Simulation summary

Compound  Space group  Functional  Remark  Energy of CH4's fragments side by side in r2SCAN [eV]
(0001)-oriented Y2AgZn16 surface  R3m, No. 160  r²SCAN  on the YZn3 side of (0001), next to Y and Zn  0.00